## BaBi2Se4 (Cmcm), (130) slab, outermost layer BaSe, subsurface 2 Se
r2SCAN+rVV10 results
surface energy: 0.42 J/m²

## HoIn3 (Pm-3m), (111) slab
r²SCAN results
surface energy: 0.70 J/m²

## SrZn2P2 (I4/mmm), (101) slab, 11.2 Å thick
HSE06 results
surface energy: 0.61 J/m²

## ordered AlSb0.5P0.5 (I-42d), (102) slab
r2SCAN+rVV10 results
surface energy: 0.91 J/m²

## TaMo7Ge4Si12 (P4/mmm), (001) slab
r²SCAN results
surface energy: 1.54 J/m²

## BaPdCuGa2 (P4/nmm), (110) slab, 8.7 Å thick
LDA results
remark: doubtful: it includes the strain energy of another functional's geometry
surface energy: 1.09 J/m²

## TiTc2Si (Fm-3m), (210) slab
r²SCAN results
surface energy: 2.41 J/m²

## Sr4V4O11 (C2), (20-1) slab
r²SCAN results
remark: may be polar
surface energy: 1.10 J/m²